crystal; symmetry; method; result
Pt2NiAl3; I-42d, no. 122; r²SCAN; cell volume V (Z = 4) 394.9 Å³
LuPd3; Pm-3m, no. 221; GGA-PBE; cell volume V (4 atoms) 68.49 Å³
Ti3Fe6Sn2C; P-3m1, no. 164; GGA-PBEsol; cell volume V (Z = 1) 145.2 Å³
TiGeSi; C2/c, no. 15; r²SCAN; "cell volume V (12 atoms) 178.8 Å³; volume per atom 14.90 Å³"
K2LiGaF6; Fm-3m, no. 225; r²SCAN; cell volume V (Z = 4) 498.0 Å³
Sc3InS; Pnma; r²SCAN; "cell volume V 425.8 Å³; number of formula units Z 4; volume per atom 21.29 Å³"
TaRu3; Pm-3m, no. 221; optPBE-vdW; "cell volume V 59.66 Å³; number of atoms in the cell 4"
Ca5BiPO2; Cm; r²SCAN; "cell volume V (Z = 2) 417.7 Å³; volume per atom 23.21 Å³"